Computed values

Ag7TaS6 (Pc) by r2SCAN -> computed band gap 1.10 eV
Mn3F10 (Cmmm) by r2SCAN+U -> computed band gap 0.00 eV